DFT results

formula	symmetry	theory	remark	net magnetic moment per formula unit [μB]
TlAs	P-1	r2SCAN+rVV10	-	0.00
Ti2PtMgLi2O8	P43212	r2SCAN meta-GGA	-	0.00
Sn2CuLi2	P-3m1	r2SCAN meta-GGA	-	0.00
SrCa2LaCo	P4/mmm	r2SCAN meta-GGA	-	0.61
TlCsOF2	C2/m	HSE06 hybrid DFT	-	0.00
Rb3BP2	C2/c	r2SCAN+rVV10	-	0.00
FeCuLi2O3	P42/mnm	PBE+U	another spin order may be lower	5.00
NiY6S4	Cmcm	r2SCAN meta-GGA	-	0.6
CoNi	Pm-3m	r2SCAN+SOC	-	2.66
MnLi3SbO6	C2	r2SCAN+U	-	0.00
RbLi2Sb	Fm-3m	r2SCAN+rVV10	-	0.00
Cu2SeS	P-6m2	vdW-DF3-opt2	-	0.00
Co4YB	P6/mmm	GGA-PBE	-	3.76
ZnLiI3	C2221	r2SCAN+rVV10	-	0.00
Rh3Np	R-3m	PBEsol+SOC	another spin order may be lower	1.09
Cu4TlS3	P4/mmm	GGA-PBEsol	-	0.00
MoZr3Si4O16	Pmm2	r2SCAN meta-GGA	the magnetic order is undecided	2.00
AgCuHgGeTe4	I-4	HSE06 hybrid DFT	-	0.00
CaFeO3	R-3c	r2SCAN+U	-	4.0
NiPt2Co	P2/m	GGA-PBEsol	another spin order may be lower	3.20
ScTi2Co3	P4/mmm	vdW-DF2	-	1.87
AlSiO3	P-31m	r2SCAN meta-GGA	-	0.00
OsRe3Sc2	P63/mmc	r2SCAN meta-GGA	-	0.00
Ca2Li3PN4	P-3m1	r2SCAN meta-GGA	-	0.00
Ta2SbO6F	Imma	r2SCAN meta-GGA	-	0.00
In5CuTe8	C2	r2SCAN+rVV10	-	0.00
LuKTe2	R-3m	r2SCAN+rVV10	-	0.00
Rb4H4Te2O10·10H2O	P-1	r2SCAN+rVV10	-	0.00
Fe2S3N	Pm	HSE06 hybrid DFT	another spin order may be lower	1.00
YMnB	P4/nmm	r2SCAN+rVV10	-	2.06
TlGdCu2F8	I422	r2SCAN+U	-	9.0
CrFe2Si3	Cmmm	HSE06 hybrid DFT	another spin order may be lower	5.66